Q: What does r2SCAN give for cubic Pd6AlIn (Fm-3m)?
A: The unit cell volume (32 atoms) is 488.8 Å³.

Task: estimate the MACE-MPA-0 (machine-learned potential) result for orthorhombic SnSi2CGe2 (Imm2) (remark: doubtful: it relaxed to a cell whose proportions differ from the given one's by over 8%).
Answer: volume of the unit cell (Z = 2) 233.0 Å³ and volume per atom 19.42 Å³

Q: What does r2SCAN give for Zr2InN (R-3m)?
A: The cell volume (hexagonal axes, 12 atoms) is 209.8 Å³ and the volume per atom is 17.48 Å³.

Task: estimate the HISS result for orthorhombic TiWGe4 (F222).
Answer: cell volume V (Z = 4) 364.7 Å³

Task: estimate the PBE+D3(BJ) result for MoReSe4 (P-6m2).
Answer: unit cell volume (Z = 1) 116.6 Å³

Task: estimate the PBE result for Ta3Mn2FeC (Fd-3m).
Answer: unit-cell volume (Z = 16) 1488 Å³

Task: estimate the PET-MAD-S 1.6 (machine-learned potential) result for monoclinic Mg2ZrAgAuGa2 (P2/m).
Answer: cell volume V (14 atoms) 263.0 Å³ and volume per atom 18.79 Å³

Task: estimate the PBEsol result for tetragonal BaAg2O2 (I41/amd).
Answer: conventional cell volume (Z = 4) 360.1 Å³